First-principles data

* K2 Na2 Po1 Se1 (P4/nmm): LDA unit cell volume 364.9 Å³, number of formula units Z 2, volume per atom 30.41 Å³
* ZrBr4 (zirconium tetrabromide) (P2/c): PET-OMAD-S+D3(BJ) (machine-learned potential) unit cell volume (Z = 2) 294.9 Å³
* NaV6Cu2O12 (P-3): PBE+U unit cell volume 235.6 Å³, number of formula units Z 1, volume per atom 11.22 Å³
* Fe1 Re1 S4 (P2/m): PET-OMat-S (machine-learned potential) unit cell volume 90.25 Å³, number of atoms in the cell 6
* F2 Ni1 O3 W1 (Cmcm): PBE+U unit cell volume 368.2 Å³, number of atoms in the cell 28
* antifluorite potassium oxide: PBEsol unit cell volume (12 atoms) 254.3 Å³
* CSi7 (I-42m): PBE unit cell volume 278.1 Å³, number of formula units Z 2, volume per atom 17.38 Å³
* N1 Nb13 Zr1 (P4/nmm): r²SCAN unit cell volume (30 atoms) 519.6 Å³
* Ag1 Hf1 Sc2 (P4/mmm): MACE-MPA-0 (machine-learned potential) unit cell volume (4 atoms) 86.61 Å³, volume per atom 21.65 Å³
* Ni3 Sb1 Sn2 (Cmcm): r²SCAN unit cell volume (Z = 4) 407.6 Å³
* Ac1 Ba2 Nb7 O17 (P2/m): r²SCAN unit cell volume 738.7 Å³, number of formula units Z 2
* Ba3 Ge1 Te1 (Pnma): r2SCAN+rVV10 unit cell volume (20 atoms) 896.2 Å³, volume per atom 44.81 Å³